Simulation summary

Cl1 Nb3 O7 (space group Pnma)
functional: r2SCAN
average Bader volume of Nb: 9.6 Å³
average Bader volume of O: 15.2 Å³
average Bader volume of Cl: 27.0 Å³

As1 Fe1 O5 Zn1 (space group P2₁2₁2₁)
functional: r²SCAN+U
average Bader volume of Zn: 11.7 Å³
average Bader volume of Fe: 7.8 Å³
average Bader volume of As: 7.7 Å³
average Bader volume of O: 14.9 Å³

Al2 Cu3 Pd1 Ti2 (space group P4̄m2)
functional: r2SCAN
average Bader volume of Ti: 10.0 Å³
average Bader volume of Pd: 22.1 Å³
average Bader volume of Cu: 16.9 Å³
average Bader volume of Al: 8.8 Å³

Cu1 In1 Sc2 (space group Fm3̄m)
functional: r2SCAN
average Bader volume of Sc: 12.4 Å³
average Bader volume of Cu: 23.3 Å³
average Bader volume of In: 31.4 Å³